Computed values

formula; theory; specific interfacial energy [J m-2]
NbGa3 contact on BeTe (001); r2SCAN; 0.93
Ir contact on ZnS (001); r2SCAN; 2.02
YC2 on Ge(110); r2SCAN; -0.24
YAs contact on c-BN (001); r2SCAN; 4.39
VSi2 contact on ZnSe (001); r2SCAN; 1.76
V2B3 on AlSb(110); r2SCAN; 1.43
ZrIr3 on Ga2AsSb(110); r2SCAN; 0.39